Simulation summary

YbB6 (Pm-3m) by revTPSS → conventional cell volume (7 atoms) 68.60 Å³
melilite-type strontium zinc silicate by r²SCAN → conventional cell volume (24 atoms) 331.2 Å³, volume per atom 13.80 Å³
monoclinic Rb2PbCd2Te4 (C2/m) by r²SCAN+rVV10 → conventional cell volume 653.6 Å³, number of atoms in the cell 18
orthorhombic dicobalt germanide (Pnma) by r²SCAN (remark: doubtful) → conventional cell volume (Z = 4) 136.1 Å³
Ni3Sb (Pm-3m) by revTPSS → conventional cell volume 49.40 Å³, number of formula units Z 1
Si5Ge (P3m1) by HSE06 → conventional cell volume 123.1 Å³, number of formula units Z 1, volume per atom 20.52 Å³
trigonal Mg4SnGeO8 (P3m1) by SCAN+rVV10 → conventional cell volume (14 atoms) 158.8 Å³
WMoO6 (P4/mmm) by PBEsol → conventional cell volume 109.2 Å³, number of formula units Z 1